Task: estimate the r²SCAN result for Ba₃PtO₅ (space group P4/mbm) (remark: has imaginary modes; without LO-TO splitting).
Answer: highest optical phonon frequency at Γ 666 cm⁻¹

Q: What does r²SCAN give for Fe₃CoMn₂ (space group P4/mmm) (at 10 GPa) (remark: doubtful; without LO-TO splitting)?
A: The highest optical phonon frequency at Γ is 334 cm⁻¹.